DFT results

ZnSn (P6<sub>3</sub>/mmc) | r2SCAN | L* value: 90 | a*: 6 | b* coordinate in CIELAB colour space: -3 | chroma (C*<sub>ab</sub>): 7
GeV<sub>3</sub>OS<sub>4</sub> (Pm) | r²SCAN+rVV10 | V/N: 17 Å^3/atom
GdScO3 (Pnma) | HSE06 (remark: in its own antiferromagnetic order) | magnetic moment per atom: 0.0 Bohr magnetons per atom
ordered MgHf<sub>0.5</sub>Ti<sub>0.5</sub>N<sub>2</sub> (P2/m), conduction-band electrons | r²SCAN with spin–orbit coupling (remark: The undoped crystal's own electrons and holes change the coefficient by 10 μV/K or more up to 10¹⁸ per cm³ at 900 K, and the second set's often at heavier doping and lower temperature too. Those values hang on the gap, and on giving electrons and holes the same relaxation time. r2SCAN usually makes a gap too narrow. HSE06 gives these bands a gap of 1.54 eV) | thermopower at room temperature for a doping level of 1e+18 cm⁻³: -473 μV/K | thermopower at room temperature for a doping level of 1e+19 cm⁻³: -282 μV/K | thermopower at room temperature for a doping level of 1e+20 cm⁻³: -128 μV/K | thermopower at room temperature for a doping level of 1e+21 cm⁻³: -42 μV/K
MgLa<sub>3</sub>Y<sub>2</sub> (P4/mmm) | LDA | electronic density of states near the Fermi level (within about 0.2 eV): 1.359 states/eV per atom
MgLa<sub>2</sub>HfO<sub>6</sub> (R-3), (11-20) facet, 11.4 Å film | HSE06 | surface ionization potential (IP): 6.7 eV
olivine NaYGeO<sub>4</sub>, (010) facet, top layer a half layer of Na, then O, from the bulk band edges | r2SCAN | surface ionization potential (IP): 6.4 eV
CoSn<sub>4</sub>Bi (C2/c) | r2SCAN | average Bader charge of Co: -0.49 e | average Bader charge of Sn: 0.12 e | average Bader charge of Bi: 0.00 e
bilayer PbBi2Se4 | r²SCAN+rVV10 | out-of-plane interlayer stiffness: 35.1 GPa/nm | interfacial shear stiffness: 17.7 GPa/nm | interlayer gap between outermost atomic planes: 2.775 Å
W3GaAl3Ge2 (C2) | r2SCAN | average Bader charge of W: -0.94 e | average Bader charge of Ga: -0.47 e | average Bader charge of Al: 1.67 e | average Bader charge of Ge: -0.86 e
amorphous In57Zn43 oxide | r²SCAN+rVV10 (remark: a learned potential made the glass) | specific mass: 6.41 g/cc
NaAmP<sub>2</sub>S<sub>6</sub> (P-1) | r2SCAN | effective mass of holes in a direction inclined at 8° to [11−1]: 1.5 mₑ | effective mass of holes in a direction inclined at 18° to [101]: 4.5 mₑ | effective mass of holes in a direction inclined at 22° to [1−10]: 8.6 mₑ